DFT results

## tetragonal Ag$_{2}$BaO$_{4}$ in I4$_{1}$/a
r²SCAN+U results
lattice thermal conductivity along the a axis at 300 K from the Boltzmann transport equation with r2SCAN+U: 9.47 W/m-K
b-axis lattice thermal conductivity κ$_{l}$ at T = 300 K from Boltzmann transport theory at the r²SCAN+U level: 9.47 W/m-K
phonon thermal conductivity in the c direction at 300 K from the BTE with r2SCAN+U force constants: 10.09 W/m-K
phonon thermal conductivity κ$_{ph}$ in the direction where it is highest, from the Boltzmann equation with r2SCAN+U at 300 K: 10.09 W/m-K
phonon mean free path at 50% cumulative lattice thermal conductivity at 300 K (BTE, r2SCAN+U): 72.1 nm
average κ$_{L}$ at 300 K without isotope scattering (r2SCAN+U, phonon BTE): 9.73 W/m-K